DFT results

[PET-OMAD-S (machine-learned potential)] AuPb₂Sn₂ (Ccc2, orthorhombic): volume of the conventional unit cell = 533.2 Å³, number of formula units Z = 4
[hybrid DFT (HSE06)] Zn₂SnGeAs₄ (I4̄, tetragonal): volume of the conventional unit cell = 384.2 Å³, number of formula units Z = 2, volume per atom = 24.01 Å³